DFT results

r²SCAN+rVV10 predicts that Ce2Cs2S5 [Cmce, #64] has a net magnetization of 0.00 μ_B/atom. r²SCAN+U predicts that TiVO3 [Pnma] has a net magnetization of 0.60 μ_B/atom. r2SCAN meta-GGA predicts that Fe5IrNi2 [I4/mmm, #139] has a net magnetization of 2.16 μ_B/atom. r2SCAN meta-GGA gives Cu2TiO4 [P21/c] a net magnetization of 0.00 μ_B/atom. r²SCAN+U gives Fe2LaMgO6 [P1, #1] a net magnetization of 0.40 μ_B/atom. r2SCAN meta-GGA gives GaHf2Mn3 [P63/mmc, #194] a net magnetization of 0.00 μ_B/atom. r2SCAN meta-GGA predicts that CaCuNi4 [P-6m2, #187] has a net magnetization of 0.30 μ_B/atom. r2SCAN meta-GGA predicts that CrNb3Se6 [P6322, #182] has a net magnetization of 0.30 μ_B/atom. r2SCAN meta-GGA gives Mn2Yb [Ama2, #40] a net magnetization of 0.00 μ_B/atom. HSE06+D3 predicts that kesterite-type Ag2GeS4Zn has a net magnetization of 0.00 μ_B/atom. r2SCAN meta-GGA gives Ta2MnPd8 [C2/m] a net magnetization of 0.00 μ_B/atom. r2SCAN meta-GGA predicts that Co4CrGa3 [P4/mmm, #123] (at 4 GPa) has a net magnetization of 0.48 μ_B/atom. Measurements on CoCr0.25Ga0.75 (alloy) at ambient pressure find a saturation moment per atom of 0.35 μB (0 K, quenched, bulk magnetic measurements). N12 gives AlMnRu2 [R-3m, #166] a net magnetization of 0.00 μ_B/atom. r2SCAN meta-GGA gives Co2CuSc4Zn [R-3m, #166] a net magnetization of 0.11 μ_B/atom. r2SCAN meta-GGA predicts that Co2La3Ni4(010) [C2/m, #12] (5.9 Å film) has a net magnetization of 0.43 μ_B/atom. r2SCAN meta-GGA gives Nd2Sn3Zn6 [P-62m, #189] (remark: 4f moments left out) a net magnetization of 0.00 μ_B/atom. AM05 gives MnPd2 [C2/m, #12] a net magnetization of 0.00 μ_B/atom. r²SCAN+rVV10 predicts that Cs2Cu3InTe4 [C2/c, #15] has a net magnetization of 0.00 μ_B/atom. r²SCAN+rVV10 predicts that I10La6Tc [P-1, #2] has a net magnetization of 0.00 μ_B/atom. r2SCAN meta-GGA predicts that Ti2CrSn4 [Pbcm] has a net magnetization of 0.00 μ_B/atom. r2SCAN meta-GGA gives Cu7Mn [I4/mmm, #139] (on the lattice of MnPt7) a net magnetization of 0.00 μ_B/atom. r2SCAN meta-GGA gives Ca2O6RhY [P21/c, #14] a net magnetization of 0.20 μ_B/atom. r2SCAN meta-GGA gives Mn3Si4 [I4/mmm, #139] a net magnetization of 0.12 μ_B/atom. r²SCAN+rVV10 gives defect chalcopyrite Al2HgTe4 a net magnetization of 0.00 μ_B/atom. HSE06 hybrid DFT predicts that Co3Ni2Pd(11-20) [P-6m2, #187] (3.8 Å film) has a net magnetization of 1.41 μ_B/atom. r2SCAN meta-GGA predicts that Cd2MgTe4Zn [I-4, #82] has a net magnetization of 0.00 μ_B/atom. r²SCAN+rVV10 gives K2Pu2S6Ti [C2/m, #12] a net magnetization of 0.91 μ_B/atom. r²SCAN+rVV10 predicts that PtAl2V2Te7 [P-3m1] has a net magnetization of 0.00 μ_B/atom. r²SCAN+rVV10 predicts that In2GeTe4 [P1] has a net magnetization of 0.00 μ_B/atom. r²SCAN+rVV10 gives Li3Pa3Se8 [R-3m, #166] a net magnetization of 0.14 μ_B/atom. r²SCAN+rVV10 predicts that (O2)BiF6 [P-1] has a net magnetization of 0.00 μ_B/atom. WC gives CuMoNi2 [I4/mmm, #139] (on the lattice of MoPtNi2) a net magnetization of 0.00 μ_B/atom.